Simulation summary

MACE-MPA-0 (machine-learned potential) predicts that ScAgNa₂Cl₆ [R-3] has a unit cell volume (hexagonal axes, 30 atoms) of 766.8 Å³.
DFT-r2SCAN gives Ir3RuO8 [Immm] a unit cell volume (24 atoms) of 253.3 Å³ and a volume per atom of 10.56 Å³.
DFT (LDA) predicts that Cu₅Cr [Cmmm] has a unit cell volume (12 atoms) of 136.7 Å³.
DFT-r2SCAN gives PuCuCe₂S₅ [Cmc2₁] a unit cell volume of 793.4 Å³ and a number of formula units Z of 4.
DFT-r2SCAN gives Re₃Si [Pm-3n] a unit cell volume of 113.2 Å³, a number of formula units Z of 2 and a volume per atom of 14.15 Å³.
DFT-PBEsol gives PbSr₂ [Pnma] a unit cell volume (Z = 4) of 450.8 Å³ and a volume per atom of 37.57 Å³.
DFT-r2SCAN gives Fe₅BGe₂ [I4/mcm] a unit cell volume (Z = 4) of 363.0 Å³.
optB86b-vdW predicts that SnTe₂ (tin ditelluride) [P-3m1] has a unit cell volume of 93.42 Å³ and a number of formula units Z of 1.